Computed values

1. layered perovskite NaLaTiO₄: DFT (r2SCAN) net moment 0.00 μB/formula unit